First-principles data

Formula; Symmetry; System; Theory; Remark; Highest zone-center phonon [cm⁻¹]
In2Se2BrI; Cm, no. 8; on the lattice of In2Te2BrI; PET-OMat-S+D3(BJ) (machine-learned potential); without LO-TO splitting; 230
L10 NiCu; P4/mmm, no. 123; -; r²SCAN; without LO-TO splitting; 289